- Ga3 Ge7 Mo2 Tc3 (I4mm, No. 107): r²SCAN cell volume 439.2 Å³, number of formula units Z 2
- InBP2 (P-3m1): PET-OMat-S (machine-learned potential) cell volume 144.3 Å³, number of atoms in the cell 8
- fluorite CdF2 (Fm-3m): vdW-DF cell volume 173.7 Å³, number of atoms in the cell 12
- Tl2NaIrF6 (Fm-3m): LDA cell volume 567.4 Å³, number of atoms in the cell 40
- Cu2 O5 Si1 (P4/nmm, No. 129): r²SCAN cell volume 175.4 Å³, number of formula units Z 2
- Mn3CoSb5 (P63/mmc): r2SCAN+rVV10 cell volume 398.2 Å³, number of atoms in the cell 18
- Cu6 Pb1 (R-3m, No. 166): r²SCAN cell volume (hexagonal axes) 292.0 Å³, number of formula units Z 3, volume per atom 13.91 Å³
- Co6 Hf1 Sc4 Zr1 (I4/mmm, No. 139): HSE06 cell volume (24 atoms) 396.5 Å³
- La2 O3 (C2/m, No. 12): r²SCAN cell volume 358.8 Å³, number of atoms in the cell 20
- Cu1 Nb1 (Cmcm, No. 63): GGA-PBEsol cell volume (8 atoms) 116.1 Å³
- S8 Ta1 W2 Zr1 (Pmm2, No. 25): PBE+D3(BJ) cell volume (Z = 1) 224.3 Å³
- Cu1 Mo1 Ru1 W1 (Pmm2, No. 25): LDA cell volume (4 atoms) 54.80 Å³
- Mo4AgGeC2 (P-6m2): r2SCAN+SOC cell volume 109.4 Å³, number of formula units Z 1
- Tl2HgS4 (P212121): r2SCAN+rVV10 cell volume 716.0 Å³, number of formula units Z 4
- NbPdGe (P-6m2): GGA-PBEsol cell volume 46.51 Å³, number of formula units Z 1
- Co2 Ir1 Nb1 (Fm-3m, No. 225): GGA-PBEsol cell volume 206.7 Å³, number of formula units Z 4